Computed values

| Formula | Space group | Functional | Result |
|---|---|---|---|
| CoAl(BO3)2 | R-3, No. 148 | r2SCAN | cell volume V (hexagonal axes) 236.4 Å³; number of atoms in the cell 30 |
| Mg4STe3 | R3m, No. 160 | r2SCAN | cell volume V (hexagonal axes) 738.8 Å³; number of formula units Z 3 |
| Na2Ba3H4SBr2 | I4/mmm, No. 139 | HSEsol | cell volume V 550.3 Å³; number of atoms in the cell 24; volume per atom 22.93 Å³ |
| AlIn3S2Se4 | P1, No. 1 | PBEsol | cell volume V 269.4 Å³; number of formula units Z 1; volume per atom 26.94 Å³ |